{"compound": "Ca4RuO6", "space_group": "R-3c", "method": "r²SCAN", "volume of the conventional unit cell (hexagonal axes, Z = 6) [Å³]": 838.2, "volume per atom [Å³]": 12.70}